compound; space group; theory; result
La3Bi13Ti12O48; P1; r2SCAN; "me* at 2° from a 0.68 m₀; electron effective mass m* along a direction tilted 2° from the reciprocal axis b* 0.76 m₀"
orthorhombic Cs2PdSb2; Cmcm, #63; r²SCAN+rVV10; "electron effective mass along the a axis 0.43 m₀; electron effective mass along the c axis 0.82 m₀; electron effective mass along the b axis 1.4 m₀"
PdTcO5; P1; r²SCAN+rVV10; electron effective mass along the b axis 0.62 m₀
HoTaO4; C2/c; r2SCAN; "electron mass 7° off the c-axis 1.1 m₀; effective electron mass at 7° to the a* axis 1.8 m₀; electron effective mass along the b axis 2.2 m₀"
monoclinic K2Na2Sm4Ta2O13; C2/c, #15; r2SCAN; "effective electron mass at 16° to the ab-plane normal 0.57 m₀; electron effective mass along the b axis 0.62 m₀; me* at 16° from a 0.99 m₀"
monoclinic Li4RaB2N4; C2/c, #15; r2SCAN; "effective electron mass at 4° to the a* axis 0.42 m₀; electron mass 4° off the c-axis 0.57 m₀; electron effective mass along the b axis 0.64 m₀"
trigonal MgVAsO6; P-31c, #163; r2SCAN; "effective mass of conduction electrons within the a–b plane 0.85 m₀; electron effective mass along the c axis 15 m₀"
monoclinic YCu2O4; C2/c, #15; r2SCAN; "electron mass 17° off the c-axis 0.70 m₀; electron effective mass along the b axis 0.93 m₀; effective electron mass at 17° to the a* axis 7.8 m₀"